Compound, Symmetry, Method, Result
Ga4AlPAs4, Imm2, MACE-MPA-0 (machine-learned potential), unit cell volume 459.9 Å³; number of atoms in the cell 20; volume per atom 22.99 Å³
NbNi4Al, "F-43m, no. 216", PBEsol, conventional cell volume 289.9 Å³; number of formula units Z 4
La2S2Se, "Immm, no. 71", r²SCAN, unit cell volume (Z = 2) 333.2 Å³
Fe2P-type Pd2Ge, -, r²SCAN, unit cell volume 135.5 Å³; number of atoms in the cell 9; volume per atom 15.05 Å³
HgZnP, "F-43m, no. 216", AM05, unit cell volume (Z = 4) 239.8 Å³; volume per atom 19.99 Å³
SrFeN2, "I-42d, no. 122", r²SCAN, volume of the conventional unit cell (Z = 4) 218.6 Å³
cubic zirconium mononitride, -, "PET-OMATPES (a learned potential that was trained on r²SCAN), at its own relaxed structure and not DFT's", unit cell volume (Z = 4) 96.56 Å³
CaZr2Ru2, I4/mmm, HISS, volume of the conventional unit cell (10 atoms) 218.9 Å³
TiNb5Co4Ni2, Imm2, PBEsol, conventional cell volume 324.7 Å³; number of atoms in the cell 24
ordered Sn0.125Si0.375Ge0.5, "I-42m, no. 121", PBEsol, volume of the conventional unit cell (16 atoms) 365.2 Å³
HfZrTa2O8, Pm, r²SCAN, unit-cell volume 132.6 Å³; number of atoms in the cell 12
Ir2Ni, Immm, LDA, conventional cell volume (Z = 2) 75.87 Å³; volume per atom 12.65 Å³
NaV2O4, "C2/c, no. 15", r²SCAN+U, cell volume V 332.6 Å³; number of formula units Z 4
Sn6Ge5Si, "P3m1, no. 156", GFN1-xTB (tight binding), conventional cell volume (Z = 1) 340.4 Å³
MgCu2HgSn2, "P-4m2, no. 115", r²SCAN, unit cell volume 121.7 Å³; number of formula units Z 1
InGa2AlSb4, I-42m, r²SCAN+rVV10, unit cell volume (16 atoms) 481.4 Å³; volume per atom 30.09 Å³
Lu3CuO6, "P-1, no. 2", HSE06, unit cell volume (10 atoms) 122.8 Å³; volume per atom 12.28 Å³
palladium silicide, "P63/mmc, no. 194", LDA, unit-cell volume 81.63 Å³; number of atoms in the cell 6; volume per atom 13.61 Å³
Ba2Pb5Te2, "P4/nmm, no. 129", r²SCAN+rVV10, cell volume 662.4 Å³; number of formula units Z 2; volume per atom 36.80 Å³
Nb2VO3, P4/mmm, PBEsol, cell volume V (Z = 1) 69.00 Å³
Be2Si2BAs5, "I-42d, no. 122", r²SCAN+rVV10, unit cell volume (80 atoms) 1415 Å³
Li2IrH2, I4/mmm, r²SCAN, unit cell volume (10 atoms) 89.60 Å³
Ge5Si, "I-4m2, no. 119", GFN1-xTB (tight binding), cell volume (Z = 2) 287.2 Å³
Ba2CdNpO6, "P21/c, no. 14", r²SCAN, conventional cell volume (20 atoms) 317.8 Å³